r2SCAN+U gives K3FeF6 in P21/c, no. 14 a unit-cell volume (20 atoms) of 329.4 Å³.

hybrid DFT (HSE06) predicts that Na2BaPtO4 in I-4m2, no. 119 has a unit-cell volume of 245.2 Å³, a number of atoms in the cell of 16 and a volume per atom of 15.32 Å³.

revPBE gives wurtzite InN in P63mc a unit-cell volume (4 atoms) of 67.17 Å³.

MACE-MPA-0 (machine-learned potential) gives Ge6O in P-31c, no. 163 a unit-cell volume of 250.2 Å³ and a number of atoms in the cell of 14.

DFT (PBE) predicts that AgCuSn2 in P-3m1, no. 164 has a unit-cell volume (Z = 1) of 86.57 Å³.

PET-OMAD-S (machine-learned potential) predicts that Ga2Al3N4P in I-4m2, no. 119 has a unit-cell volume of 244.4 Å³ and a number of formula units Z of 2.

r2SCAN+rVV10 predicts that CuPt-ordered Ga2AsP in R3m has a unit-cell volume (hexagonal axes) of 255.1 Å³ and a number of atoms in the cell of 12.

DFT (r2SCAN) predicts that Cr2VS4 in Cm, no. 8 has a unit-cell volume (14 atoms) of 230.6 Å³.

DFT (PBEsol) gives MgZnO2 in Pmn21, no. 31 a unit-cell volume of 94.86 Å³, a number of atoms in the cell of 8 and a volume per atom of 11.86 Å³.

DFT (r2SCAN) gives NaAu4Hg in F-43m a unit-cell volume (Z = 4) of 481.0 Å³.

DFT (r2SCAN) gives La2Ni4Ge3P in P4mm, no. 99 a unit-cell volume (10 atoms) of 168.4 Å³.

PET-OMAD-S (machine-learned potential) predicts that Sr6S5Te in C2/m, no. 12 has a unit-cell volume of 675.1 Å³ and a number of atoms in the cell of 24.

AM05 gives HfZr2SnO8 in P-42m, no. 111 a unit-cell volume (Z = 1) of 134.0 Å³ and a volume per atom of 11.17 Å³.

DFT (r2SCAN) predicts that LiLa2RhO6 in P21/c, no. 14 has a unit-cell volume of 242.8 Å³, a number of atoms in the cell of 20 and a volume per atom of 12.14 Å³.

r2SCAN+rVV10 gives Y3ZrSb4 in P2/c, no. 13 a unit-cell volume (16 atoms) of 449.3 Å³.

DFT (r2SCAN) predicts that Ti5CoAl10 in P4mm, no. 99 has a unit-cell volume (Z = 1) of 243.3 Å³.

BEEF-vdW predicts that MgAl in P4/mmm, no. 123 has a unit-cell volume of 38.26 Å³ and a number of formula units Z of 1.

TM gives BaAu2Si2 in Fmmm, no. 69 a unit-cell volume of 411.8 Å³, a number of atoms in the cell of 20 and a volume per atom of 20.59 Å³.

DFT (r2SCAN) gives K4Au4SnGe in C2, no. 5 a unit-cell volume of 568.0 Å³ and a number of formula units Z of 2.

DFT (r2SCAN) gives UCuPO in P4/nmm, no. 129 a unit-cell volume (8 atoms) of 118.6 Å³.

BLYP gives bunsenite (nickel(II) oxide) a unit-cell volume (8 atoms) of 76.88 Å³.

SevenNet-l3i5 (machine-learned potential) predicts that Be3MnCoZn3 in P-4m2, no. 115 has a unit-cell volume of 90.43 Å³, a number of atoms in the cell of 8 and a volume per atom of 11.30 Å³.

DFT (r2SCAN) predicts that CoIr2 in Pnma has a unit-cell volume (12 atoms) of 158.9 Å³.

DFT (PBEsol) predicts that Mn3PtRu2Sb3 in P3m1, no. 156 has a unit-cell volume (9 atoms) of 164.4 Å³.

DFT (r2SCAN) gives Ag3Pd2Sn in C2, no. 5 a unit-cell volume (12 atoms) of 204.9 Å³ and a volume per atom of 17.07 Å³.

r2SCAN+rVV10 gives β-zirconium nitride iodide a unit-cell volume (hexagonal axes) of 379.4 Å³ and a number of atoms in the cell of 18.

r2SCAN+U gives RbHoTe4 in P4/nbm, no. 125 a unit-cell volume (Z = 2) of 428.0 Å³ and a volume per atom of 35.67 Å³.

PET-OMAD-S (machine-learned potential) predicts that WTiO4 in Cmmm has a unit-cell volume (Z = 2) of 128.9 Å³ and a volume per atom of 10.74 Å³.

DFT (LDA) gives trigonal tellurium a unit-cell volume of 92.86 Å³ and a number of atoms in the cell of 3.

DFT (r2SCAN) gives Y4Ru2Au in R-3m, no. 166 a unit-cell volume (hexagonal axes) of 482.6 Å³ and a number of atoms in the cell of 21.

MACE-MPA-0 (machine-learned potential) predicts that NiAu in P-6m2, no. 187 has a unit-cell volume of 29.59 Å³ and a number of formula units Z of 1.

SevenNet-l3i5 (machine-learned potential) predicts that FeAsSe in P21/c, no. 14 has a unit-cell volume (Z = 4) of 191.7 Å³.